| compound | space group | system | theory | EC − ED (DD-RSH-CAM) [eV] | defect acceptor ionization energy EA − EV from DD-RSH-CAM [eV] | min(ET − EV, EC − ET) for the deepest defect level in DD-RSH-CAM [eV] |
|---|---|---|---|---|---|---|
| MgP4 (magnesium tetraphosphide) | P2_1/c | P monovacancy | the study of a defect in DD-RSH-CAM (on r2SCAN's structures) | 0.55 | 0.85 | 0.55 |